Simulation summary

formula  space group  case  functional  remark  ΔEf [eV/atom]  expt.
WSiC2  #186  -  DFT (PBE)  doubtful: it includes the strain energy of another functional's geometry  0.3  -
TaTi4Hf  #191  -  r2SCAN meta-GGA  -  0.0  -
LaAc3Ni  Pm-3m  -  r2SCAN meta-GGA  -  0.0  -
Tl2Sr3Br2  #139  -  r²SCAN+rVV10  -  -1.3  -
Y10GdLa  #8  -  r2SCAN meta-GGA  doubtful: it includes the strain energy of another functional's geometry  0.0  -
Ti3Mn4Li9O16  #1  -  r2SCAN meta-GGA  -  -2.5  -
Cs3CoO5  #12  -  r²SCAN+U  -  -1.2  -
Tl2I2O3  #2  spin-paired calculation  r²SCAN+rVV10  -  -0.6  -
thallium perrhenate  #198  spin-paired calculation  r2SCAN meta-GGA  -  -1.6  -
Mn3Co4Si  Im-3m  -  r2SCAN meta-GGA  -  -0.3  -
Al2Ru3Cu  #164  -  r2SCAN meta-GGA  -  -0.3  -
BaPb3  Pm-3m  -  r2SCAN meta-GGA  -  -0.5  BaPb3 (R-3m): formation enthalpy -42 kcal/mol (298 K)
LaTi(BO3)2  R-3  -  r2SCAN meta-GGA  -  -3.1  -
YNiPtSi2  P4/nmm  -  r2SCAN meta-GGA  -  -1.0  -
Ga2Pt4K  #140  -  r2SCAN meta-GGA  -  -0.4  -
tantalum ditelluride  #11  -  r²SCAN+rVV10  -  -0.4  -
Rb2S2  Immm  -  r²SCAN+rVV10  -  -1.1  -
MgSnB2O6  #148  -  r2SCAN meta-GGA  -  -2.5  -
ZnBeSe2  #156  -  DFT (PBE)  -  -0.7  -
CaThB2N2  Amm2  -  r2SCAN meta-GGA  -  -1.2  -
TlPdKP2  #11  -  r²SCAN+rVV10  -  -0.3  -
Ir15Mo3Li2  #63  spin-paired calculation  r2SCAN meta-GGA  -  -0.3  -
AlGa2P2N  #8  -  DFT (PBEsol)  -  -0.5  -
potassium nickel(IV) periodate  #149  -  DFT (PBE)  -  -0.7  -